First-principles data

Crystal	Space group	Method	Remark	Result
Ba4Sm4Zn2Ni2Mn2Fe2O21	P-4m2, tetragonal	r2SCAN meta-GGA	-	unit cell volume (Z = 1) 465.5 Å³; volume per atom 12.58 Å³
CdZnZr2N4	P3m1, trigonal	HSE06 hybrid DFT	-	unit cell volume (8 atoms) 104.0 Å³
Ni2AuZn	P4/mmm, tetragonal	DFT (PBEsol)	-	unit cell volume (4 atoms) 50.61 Å³
VMo2P3	P-6m2, hexagonal	r2SCAN meta-GGA	-	unit cell volume 84.24 Å³; number of atoms in the cell 6
Na2PdH6	Fm-3m, cubic	r2SCAN meta-GGA	-	unit cell volume 384.0 Å³; number of atoms in the cell 36
MgHf2N	C2/m, monoclinic	r2SCAN meta-GGA	-	unit cell volume (Z = 2) 137.4 Å³
ZrTiPd2Si2	P-4m2, tetragonal	N12	-	unit cell volume 103.1 Å³; number of formula units Z 1
magnesium chloride (MgCl2)	I-42d, tetragonal	r2SCAN+rVV10	-	unit cell volume (12 atoms) 318.8 Å³; volume per atom 26.57 Å³
Zn2Hg4Se5Te	P3m1, trigonal	Stillinger-Weber (force field)	-	unit cell volume 323.9 Å³; number of atoms in the cell 12
LiGa3	Pm-3m, cubic	r2SCAN meta-GGA	-	unit cell volume 64.02 Å³; number of formula units Z 1
Fr4HgP2	R-3m, rhombohedral	HSE06 hybrid DFT	-	unit cell volume (hexagonal axes) 1003 Å³; number of formula units Z 3; volume per atom 47.74 Å³
Ti6AsSe8	R-3	r2SCAN meta-GGA	-	unit cell volume (hexagonal axes, Z = 3) 985.1 Å³
Ba3Sr2In2Se6	R-3m, rhombohedral	HSEsol	-	unit cell volume (hexagonal axes, 39 atoms) 1240 Å³
Hf2Pd	I4/mmm, tetragonal	DFT-LDA	doubtful: the cell isn't fully relaxed	unit cell volume (6 atoms) 109.6 Å³
Pd3Sn	R-3m, rhombohedral	r2SCAN meta-GGA	-	unit cell volume (hexagonal axes) 192.2 Å³; number of atoms in the cell 12
Cd3AsBi	Cmme	DFT (PBE)	-	unit cell volume 597.3 Å³; number of atoms in the cell 20; volume per atom 29.87 Å³
thulium oxysulfide (Tm2O2S)	P-3m1, trigonal	r2SCAN+rVV10	-	unit cell volume 77.05 Å³; number of formula units Z 1
TaNb2Te6	C2/m, monoclinic	r2SCAN+D4	-	unit cell volume (18 atoms) 484.6 Å³; volume per atom 26.92 Å³
zirconium nitride fluoride (ZrNF)	P21/c, monoclinic	r2SCAN meta-GGA	-	unit cell volume (12 atoms) 152.0 Å³
LaNi2ZnSi	I4mm, tetragonal	r2SCAN meta-GGA	-	unit cell volume 168.6 Å³; number of formula units Z 2; volume per atom 16.86 Å³
ScAlGe	P4/nmm, tetragonal	PET-MAD-S 1.6 (machine-learned potential)	-	unit cell volume (6 atoms) 108.1 Å³
KGeBrCl2	Pna21, orthorhombic	r2SCAN meta-GGA	-	unit cell volume 605.4 Å³; number of formula units Z 4
ordered Ge0.25Si0.75	Pmc21, orthorhombic	DFT-LDA	-	unit cell volume (8 atoms) 160.4 Å³
GaAlSb2	P3m1	BLYP+D3	-	unit cell volume (4 atoms) 124.0 Å³